[DFT-HSE06] Cd₃Zn₄O₇ (R3m): cell volume V (hexagonal axes) = 575.1 Å³, number of atoms in the cell = 42, volume per atom = 13.69 Å³
[DFT-r2SCAN] Ge3SiO8 (C2/m): conventional cell volume = 213.8 Å³, number of formula units Z = 2, volume per atom = 8.910 Å³
[DFT-r2SCAN] MgTa2N3 (P63/mcm): unit cell volume = 245.3 Å³, number of formula units Z = 4
[DFT-PBE] MnFe₂Ni₉ (P-3m1): unit cell volume (12 atoms) = 134.4 Å³, volume per atom = 11.20 Å³
[vdW-DF-cx] ZnN₃ (P2₁/c): unit-cell volume = 210.3 Å³, number of atoms in the cell = 16
[DFT (LDA)] NbSSe (P-6m2): cell volume = 229.9 Å³, number of atoms in the cell = 12, volume per atom = 19.16 Å³
[DFT (LDA)] Au (Fm-3m): unit cell volume = 66.60 Å³, number of atoms in the cell = 4
[DFT-r2SCAN] Mg₃In (Cmmm): cell volume = 181.3 Å³, number of atoms in the cell = 8
[GFN1-xTB (tight binding)] Ge₂SiC (P-6m2): cell volume V = 95.52 Å³, number of atoms in the cell = 4
[DFT-PBE] NaMgBi (P4/nmm): cell volume = 177.2 Å³, number of atoms in the cell = 6
[DFT-r2SCAN] Ta₃V₃N₁₀ (Amm2): conventional cell volume = 377.0 Å³, number of formula units Z = 2
[DFT-PBEsol] CaCd₂P₂ (P-3m1): unit-cell volume = 108.2 Å³, number of formula units Z = 1